Simulation summary

Calculations on CdZn$_{2}$TeSe$_{2}$ (No. 9) with a photovoltaic cell's simulation (drift-diffusion, with HSE06's gap and AMSET on r2SCAN's bands) yield a power conversion efficiency under lamp illumination of 25.1 %, a FF under lamp light of 80 %, an I$_{sc}$ per watt of incident lamp light of 324 mA/W and a PV cell open circuit voltage under lamp irradiation of 0.97 V.